- K2Mg2BiSb2 in P4/nmm: r2SCAN net moment 0.00 μB/atom
- BAlN2 in R3m: PBEsol volume 8.2 Å³/atom